Calculated properties

* glassy Si<sub>0.49</sub>B<sub>0.36</sub>Ti<sub>0.15</sub>O<sub>1.82</sub>: DFT (r2SCAN) (remark: a learned potential made the glass) dielectric constant κ (static) 4.631
* glassy aluminum strontium silicon oxynitride (Sr/(Al+Sr+Si) = 0.17, Si/(Al+Sr+Si) = 0.11, N/(N+O) = 0.23): DFT (r2SCAN) (remark: a learned potential made the glass) dielectric constant κ (static) 9.470
* glassy Ta<sub>0.72</sub>Hf<sub>0.19</sub>Al<sub>0.09</sub>O<sub>2.31</sub>: DFT (r2SCAN) (remark: a learned potential made the glass) dielectric constant κ (static) 17.394
* amorphous In95Ga5 oxide: DFT (r2SCAN) (remark: a learned potential made the glass) dielectric constant κ (static) 15.606
* glassy Zn<sub>0.65</sub>In<sub>0.3</sub>Ga<sub>0.05</sub>O<sub>x</sub>: DFT (r2SCAN) (remark: a learned potential made the glass) dielectric constant κ (static) 13.232
* glassy silicon lanthanum oxynitride (La/(Si+La) = 0.22, N/(N+O) = 0.47): DFT (r2SCAN) (remark: a learned potential made the glass) dielectric constant κ (static) 11.018
* glassy Al<sub>0.56</sub>Si<sub>0.44</sub>O<sub>1.72</sub>: DFT (r2SCAN) (remark: a learned potential made the glass) dielectric constant κ (static) 6.470
* glassy silicon calcium aluminum oxynitride (Ca/(Si+Ca+Al) = 0.15, Al/(Si+Ca+Al) = 0.06, N/(N+O) = 0.23): DFT (r2SCAN) (remark: a learned potential made the glass) dielectric constant κ (static) 6.619